Computed values

Sr4MgZn [P4/mmm, no. 123] by r²SCAN => average net Bader charge per Sr atom 0.93 e, average net Bader charge per Mg atom -1.82 e, average net Bader charge per Zn atom -1.89 e
Ca2HfTaAs4 [P2/m, no. 10] by r²SCAN => average net Bader charge per Ca atom 1.39 e, average net Bader charge per Hf atom 1.84 e, average net Bader charge per Ta atom 1.56 e, average net Bader charge per As atom -1.55 e